Sc3Cu4Zn2 (C2/m); r²SCAN; E_hull: 61 meV/atom; cohesion energy: 3.65 eV per atom; Fermi-level density of states: 0.63 per eV per atom; bare linear specific-heat coefficient γ_b: 13.50 mJ/(mol K²); mass per unit volume: 5.95 g cm⁻³
hexagonal CoCN2 (cobalt carbodiimide) (P6_3/mmc), -1% (0001) biaxial strain; PBEsol+DMFT; γ: 5.152 mJ/(mol K²)
tetragonal Fe2NiAl3 (P4/mmm); PBEsol+DMFT; γ: 25.650 mJ/(mol K²)
tetragonal SrMg2IrGa (P4/mmm); r²SCAN; E_hull: 35 meV/atom; cohesion energy: 3.44 eV per atom; Fermi-level density of states: 0.31 per eV per atom; bare linear specific-heat coefficient γ_b: 3.65 mJ/(mol K²); mass per unit volume: 5.45 g cm⁻³; ΔH_f (incl. SOC): -0.400 eV per atom
tetragonal Pd4CuAu (P4/mmm); r²SCAN; E_hull: 13 meV/atom; cohesion energy: 4.02 eV per atom; Fermi-level density of states: 1.06 per eV per atom; bare linear specific-heat coefficient γ_b: 15.06 mJ/(mol K²); mass per unit volume: 12.84 g cm⁻³; ΔH_f (incl. SOC): -0.070 eV per atom
monoclinic Li4Ba3Sn8 (C2/m); r²SCAN; E_hull: 0.0 meV/atom; cohesion energy: 3.16 eV per atom; Fermi-level density of states: 0.14 per eV per atom; bare linear specific-heat coefficient γ_b: 4.8 mJ/(mol K²); mass per unit volume: 5.39 g cm⁻³; ΔH_f (incl. SOC): -0.591 eV per atom
monoclinic Sr3Cu4Ga2 (C2/m); r²SCAN; E_hull: 17 meV/atom; cohesion energy: 3.20 eV per atom; Fermi-level density of states: 0.45 per eV per atom; bare linear specific-heat coefficient γ_b: 9.45 mJ/(mol K²); mass per unit volume: 5.47 g cm⁻³
orthorhombic Nb3Mo5 (Imm2); r²SCAN; E_hull: 14 meV/atom; cohesion energy: 6.04 eV per atom; Fermi-level density of states: 0.49 per eV per atom; bare linear specific-heat coefficient γ_b: 9.28 mJ/(mol K²); mass per unit volume: 9.59 g cm⁻³
monoclinic Ag2Au2In (C2/c); r²SCAN; E_hull: 20 meV/atom; cohesion energy: 3.13 eV per atom; Fermi-level density of states: 0.29 per eV per atom; bare linear specific-heat coefficient γ_b: 3.35 mJ/(mol K²); mass per unit volume: 13.24 g cm⁻³; ΔH_f (incl. SOC): -0.130 eV per atom
hexagonal SrPd2Ge (P6_3/mmc); r²SCAN; E_hull: 42 meV/atom; cohesion energy: 4.16 eV per atom; Fermi-level density of states: 0.49 per eV per atom; bare linear specific-heat coefficient γ_b: 4.64 mJ/(mol K²); mass per unit volume: 7.11 g cm⁻³
tetragonal W4Mo (I4/m); PBEsol+DMFT; γ: 5.690 mJ/(mol K²)
orthorhombic Nd2Rh2Al (Immm), at a pressure of 5 GPa; PBEsol+DMFT; γ: 6.280 mJ/(mol K²)
orthorhombic Y4Cr2NbSbO14 (P222_1); r2SCAN+U, quasi-harmonic to first order, at constant pressure, with the electrons' part, if any; constant-pressure heat capacity C_p at room temperature calculated with r2SCAN+U: 425 J/(mol K)
B2 thorium monoarsenide (ThAs); r²SCAN; E_hull: 354 meV/atom; cohesion energy: 5.65 eV per atom; Fermi-level density of states: 0.51 per eV per atom; bare linear specific-heat coefficient γ_b: 2.40 mJ/(mol K²); mass per unit volume: 10.41 g cm⁻³; ΔH_f (incl. SOC): -1.239 eV per atom
Nb3C2 (R-3c); PBEsol+DMFT; γ: 7.930 mJ/(mol K²)
MgPdSn (F-43m); r²SCAN; E_hull: 0.0 meV/atom; cohesion energy: 3.57 eV per atom; Fermi-level density of states: 0.42 per eV per atom; bare linear specific-heat coefficient γ_b: 2.94 mJ/(mol K²); mass per unit volume: 6.63 g cm⁻³; ΔH_f (incl. SOC): -0.546 eV per atom